Calculated properties

1. In₂SSe₂ in R3m: RPA@r2SCAN formation enthalpy -0.7 eV atom⁻¹
2. Mn₂HfAs₂ in I4/mmm: PET-OMat-S (machine-learned potential) formation enthalpy -0.3 eV atom⁻¹
3. CaSe2O5 in Pbca, interstitial Li, in the growth that favours it most: r2SCAN with HSE06 band edges (remark: further charges may be stable) formation energy (EF = Eg/2) 1.50 eV
4. Al₃Ni₂CoRu₂ in R3m, +3% uniaxial strain along [1-100]: r²SCAN magnetization M 0.4 Bohr magnetons per atom
5. K₂Mn₂P₂O₇F₂ in Pbcn: r2SCAN+U energy above the ground-state hull 0.0 meV per atom, D_calc 3.20 g/cm³
6. Nd₃Si₂S₈I in C2/c, at 300 K: r²SCAN κ_lat 0.98 W/(m·K), lattice thermal conductivity κl in the absence of isotopic disorder 0.99 W/(m·K), lattice thermal conductivity at a grain size of 100 nm 0.79 W/(m·K), lattice component of thermal diffusivity 0.64 mm²/s, isochoric volumetric heat capacity 1.52 MJ/(m³ K), anharmonic phonon linewidth as a percentage of phonon frequency (weighted by heat capacity) 2.6
7. FeCm₂SbO₇ in Imma: r2SCAN+U formation enthalpy -2.6 eV atom⁻¹
8. BaMn(SO4)2 in R-3, at 600 K: r2SCAN+U phonon frequency below which 50% of the heat is carried for a grain size of 100 nm 55 1/cm, phonon frequency below which 90% of the heat is carried for a grain size of 100 nm 168 1/cm
9. KNpO₅C in P6₃/mmc: r²SCAN in-plane electron effective mass m*ab 30 mₑ
10. LaGdCu2O2S2 in P4mm: r²SCAN occupation n_4f per Gd atom 7.1, Gd 4f-band center vs. VBM (occupied states) -4.46 eV, occupation n_3d per Cu atom 9.8, Cu 3d-band center vs. VBM (occupied states) -2.10 eV, occupation n_2p per O atom 4.7, O 2p-band center vs. VBM (occupied states) -3.59 eV
11. BiZnMgK₃O₆ in C2: HSE06 lowest optical-branch frequency at the BZ center (negative for an imaginary mode) 104.0 1/cm
12. Mg₂₃La₆P in Fm-3m: r²SCAN N(EF) 0.73 per eV per atom
13. non-crystalline GeSiTeSe (atomic ratio Ge:Si:Te:Se = 18:27:50:5): r2SCAN+rVV10 (remark: a learned potential made the glass) material density 4.499 g/cm³, Young's modulus 22.573 GPa, mean coordination number 2.907, average distance between bonded atoms 2.545 Å, formation energy per atom 0.016 eV atom⁻¹
14. holmium orthoferrite (HoFeO₃), on the r2SCAN structure: HSE06 (remark: on the structure from r²SCAN) high-frequency dielectric constant ε∞ 4.97
15. WLiSbO₆ in R3: HSE06 calculated direct band gap 4.45 eV, calculated band-gap energy (incl. SOC) 4.05 eV
16. Fm-3m BaSe(100) on P-3m1 BaMg2Sb2(10-11): r2SCAN+rVV10 with HSE06 band edges valence band offset of the film with respect to the substrate -1.64 eV, conduction band offset of the film with respect to the substrate -0.14 eV